{"formula": "Li4PuO4", "sg": "C2/m", "xc": "r2SCAN", "unit cell volume [Å³]": 210.8, "number of atoms in the cell": 18}